NiIrF6 (space group P-31c) was studied in r²SCAN+U shifted to the HSE06 gap, where its refractive index at 589 nm (across c) equals 1.89 and its refractive index at 589 nm (along c) equals 1.94.
Tl2ThBr4Cl2 (space group C2/m) was studied in r²SCAN shifted to the HSE06 gap with spin–orbit coupling, where its refractive index at 589 nm (at 51° from a) equals 2.06, its refractive index at 589 nm (along b) equals 2.07 and its refractive index at 589 nm (at 13° from c) equals 2.11.
Within r²SCAN shifted to the HSE06 gap, Li2CaNb2O7 (space group Imm2) is found to have a refractive index at 589 nm (along a) of 2.12, a refractive index at 589 nm (along b) of 2.15 and a refractive index at 589 nm (along c) of 2.08.
Within r²SCAN+rVV10 shifted to the HSE06 gap, C11H19ClN2Pd (space group P-1) is found to have a refractive index at 589 nm (at 35° from a) of 1.66, a refractive index at 589 nm (at 26° from c) of 1.88 and a refractive index at 589 nm (at 52° from b) of 1.92.
C15H11NS (space group Cmc21) was studied in r²SCAN+rVV10 shifted to the HSE06 gap, where its refractive index at 589 nm (along a) equals 2.13, its refractive index at 589 nm (along b) equals 2.07 and its refractive index at 589 nm (along c) equals 1.69.
CaPbHgO4 (space group P2/m) was studied in r²SCAN shifted to the HSE06 gap, where its refractive index at 589 nm (along b) equals 2.51, its refractive index at 589 nm (at 29° from a) equals 2.51 and its refractive index at 589 nm (at 29° from c) equals 2.68.
Tl2AgCuCl4 (space group I-42m) was studied in r²SCAN shifted to the HSE06 gap with spin–orbit coupling, where its refractive index at 589 nm (across c) equals 2.19 and its refractive index at 589 nm (along c) equals 2.37.
Within r²SCAN+rVV10 shifted to the HSE06 gap, C5H5N9 (space group P-1) is found to have a refractive index at 589 nm (at 19° from c) of 1.49, a refractive index at 589 nm (at 34° from a) of 2.01 and a refractive index at 589 nm (at 53° from b) of 2.39.
ordered SrI1.5Cl0.5 (space group C2/m) was studied in r²SCAN+rVV10 shifted to the HSE06 gap, where its refractive index at 589 nm (along b) equals 1.90, its refractive index at 589 nm (at 29° from a) equals 1.90 and its refractive index at 589 nm (at 54° from c) equals 1.92.
Within r²SCAN+U shifted to the HSE06 gap, inverse spinel nickel cobalt oxide (space group Imma) is found to have a refractive index at 589 nm (along a) of 2.50, a refractive index at 589 nm (along b) of 2.58 and a refractive index at 589 nm (along c) of 2.50.
Within r²SCAN shifted to the HSE06 gap, Ba5Eu8Zn4O21 (space group I4/m) is found to have a refractive index at 589 nm (across c) of 2.13 and a refractive index at 589 nm (along c) of 2.18.
NbOI2Cl (space group C2) was studied in r²SCAN+rVV10 shifted to the HSE06 gap, where its refractive index at 589 nm (along b) equals 2.99, its refractive index at 589 nm (at 48° from c) equals 3.04 and its refractive index at 589 nm (at 20° from a) equals 3.53.
Within r²SCAN shifted to the HSE06 gap, K3AgO2 (space group Ibam) is found to have a refractive index at 589 nm (along a) of 1.93, a refractive index at 589 nm (along b) of 1.94 and a refractive index at 589 nm (along c) of 1.91.
Within r²SCAN shifted to the HSE06 gap, PbHgF6 (space group R-3) is found to have a refractive index at 589 nm (across c) of 1.68 and a refractive index at 589 nm (along c) of 1.72.
Within r²SCAN shifted to the HSE06 gap, BaAlH5 (space group Pna21) is found to have a refractive index at 589 nm (along a) of 2.10, a refractive index at 589 nm (along b) of 2.11 and a refractive index at 589 nm (along c) of 2.11.
Within r²SCAN+rVV10 shifted to the HSE06 gap, CsHoSnCl6 (space group P312) is found to have a refractive index at 589 nm (across c) of 1.81 and a refractive index at 589 nm (along c) of 1.76.
Na2CeBr6 (space group R-3) was studied in r²SCAN+rVV10 shifted to the HSE06 gap, where its refractive index at 589 nm (across c) equals 2.02 and its refractive index at 589 nm (along c) equals 2.00.
ordered K0.5Li0.5InBr4 (space group I-4m2) was studied in r²SCAN+rVV10 shifted to the HSE06 gap, where its refractive index at 589 nm (across c) equals 1.78 and its refractive index at 589 nm (along c) equals 1.90.
C32H30Ag2N4O8 (space group P-1) was studied in r²SCAN+rVV10 shifted to the HSE06 gap, where its refractive index at 589 nm (at 36° from a) equals 1.72, its refractive index at 589 nm (at 54° from b) equals 1.83 and its refractive index at 589 nm (at 4° from c) equals 2.18.
Ca5MnP4 (space group Cm) was studied in r²SCAN shifted to the HSE06 gap, where its refractive index at 589 nm (along c) equals 3.32, its refractive index at 589 nm (at 14° from b) equals 3.43 and its refractive index at 589 nm (at 14° from a) equals 3.48.
Within r²SCAN shifted to the HSE06 gap, CsPtAtO6 (space group P312) is found to have a refractive index at 589 nm (across c) of 3.32 and a refractive index at 589 nm (along c) of 2.02.
Within r²SCAN+rVV10 shifted to the HSE06 gap, C10H12F6FeN4O6S2 (space group P-1) is found to have a refractive index at 589 nm (at 35° from c) of 1.47, a refractive index at 589 nm (at 41° from b) of 1.55 and a refractive index at 589 nm (at 50° from a) of 1.57.
BiPoCl (space group P3m1) was studied in r²SCAN+rVV10 shifted to the HSE06 gap, where its refractive index at 589 nm (across c) equals 4.32 and its refractive index at 589 nm (along c) equals 3.54.
Within r²SCAN shifted to the HSE06 gap, GdCuOSe (space group P4/nmm) is found to have a refractive index at 589 nm (across c) of 2.88 and a refractive index at 589 nm (along c) of 2.74.
C20H16Cl2N4O8Pt (space group P-1) was studied in r²SCAN+rVV10 shifted to the HSE06 gap, where its refractive index at 589 nm (at 54° from a) equals 1.61, its refractive index at 589 nm (at 38° from c) equals 2.07 and its refractive index at 589 nm (at 24° from b) equals 2.22.
SrNb2V2O11 (space group Cm) was studied in r²SCAN shifted to the HSE06 gap, where its refractive index at 589 nm (nearly perpendicular to the ab plane) equals 2.17, its refractive index at 589 nm (along b) equals 2.19 and its refractive index at 589 nm (at 6° from a) equals 2.19.
Dy(H2PO2)3 (space group C2/m) was studied in r²SCAN+rVV10 shifted to the HSE06 gap, where its refractive index at 589 nm (at 9° from a) equals 1.60, its refractive index at 589 nm (nearly perpendicular to the ab plane) equals 1.63 and its refractive index at 589 nm (along b) equals 1.63.
GaNbF6 (space group R-3) was studied in r²SCAN shifted to the HSE06 gap, where its refractive index at 589 nm (across c) equals 1.66 and its refractive index at 589 nm (along c) equals 1.70.
Within r²SCAN shifted to the HSE06 gap with spin–orbit coupling, ordered W0.75Mo0.25SeS (space group P-6m2) is found to have a refractive index at 589 nm (across c) of 4.69 and a refractive index at 589 nm (along c) of 3.21.
Within r²SCAN shifted to the HSE06 gap, ordered Sr0.5Ca0.5CO3 (space group Pmc21) is found to have a refractive index at 589 nm (along a) of 1.70, a refractive index at 589 nm (along b) of 1.69 and a refractive index at 589 nm (along c) of 1.57.
Within r²SCAN+U shifted to the HSE06 gap, MnAsO4·H2O (space group C2/c) is found to have a refractive index at 589 nm (at 50° from c) of 1.74, a refractive index at 589 nm (along b) of 1.85 and a refractive index at 589 nm (at 28° from a) of 1.92.
Mn2Si2O7 (space group Cmcm) was studied in r²SCAN+U shifted to the HSE06 gap, where its refractive index at 589 nm (along a) equals 1.82, its refractive index at 589 nm (along b) equals 1.81 and its refractive index at 589 nm (along c) equals 1.92.